| Crystal | Theory | Remark | Result |
|---|---|---|---|
| amorphous Ni$_{0.66}$Hf$_{0.28}$Si$_{0.06}$ | r2SCAN | a learned potential made the glass | harmonic heat capacity (500 K) 0.269 J/(g K); harmonic heat capacity (600 K) 0.271 J/(g K) |
| amorphous Si56La35Sr9 oxide | r2SCAN+rVV10 | a learned potential made the glass | harmonic heat capacity (100 K) 0.209 J/(g K); harmonic heat capacity (150 K) 0.300 J/(g K); harmonic heat capacity (200 K) 0.370 J/(g K); harmonic heat capacity (250 K) 0.425 J/(g K); harmonic heat capacity (300 K) 0.470 J/(g K); harmonic heat capacity (400 K) 0.533 J/(g K) |